Simulation summary

At the r2SCAN+rVV10 level, YAsS3 (Ama2) shows an elastic constant C44 of 28.5 GPa, an elastic constant C55 of 8.6 GPa and an elastic constant C66 of 12.8 GPa.